Simulation summary

At the DFT-r2SCAN level, CaO3 (space group Aea2) shows a switching barrier upper bound of 374 meV/atom, a polar well depth upper bound of 256 meV/atom, an ideal switching field upper bound of 211 MV/cm and a non-polar reference's energy above the crystal of 374 meV/atom.

According to r²SCAN+rVV10, Bi2O5Te (space group Aem2) has a switching barrier upper bound of 93.4 meV/atom, a polar well depth upper bound of 93.4 meV/atom and a non-polar reference's energy above the crystal of 93.4 meV/atom.

According to DFT-r2SCAN, NaGe2N3 (space group Cmc21) has a switching barrier upper bound of 296 meV/atom, a polar well depth upper bound of 296 meV/atom and a non-polar reference's energy above the crystal of 296 meV/atom.